Computed values

1. tetragonal Tl2PaNpO6 (I4/mmm): r2SCAN electron effective mass 17.00 electron masses
2. hexagonal Ba2Mg2As2O (P6_3/mmc): r2SCAN electron effective mass 0.35 electron masses
3. orthorhombic Sr3AcSb2N (Immm): r2SCAN+rVV10 electron effective mass 0.26 electron masses
4. orthorhombic Rb2CuTaSe4 (Fddd): r2SCAN+rVV10 electron effective mass 2.30 electron masses
5. trigonal Th2N3H (P3m1): r2SCAN electron effective mass 0.69 electron masses
6. triclinic ordered AuHgScTe0.5S2.5 (P1): vdW-DF-cx electron effective mass 0.80 electron masses
7. monoclinic BaZrAsPO8 (Cm): r2SCAN+rVV10 (remark: doubtful) electron effective mass 1.70 electron masses
8. C10H10I4N2Pt (C2/m): rVV10 electron effective mass 3.09 electron masses
9. rhombohedral BaAmCl6 (R-3): r2SCAN+rVV10 electron effective mass 11.00 electron masses
10. NiAs-type beryllium selenide, at p = 8 GPa: HISS electron effective mass 0.37 electron masses
11. NaBiSe2 (R3m): r2SCAN-L electron effective mass 0.20 electron masses
12. Fe3B7O13Cl (R3c): r2SCAN+U electron effective mass 21.00 electron masses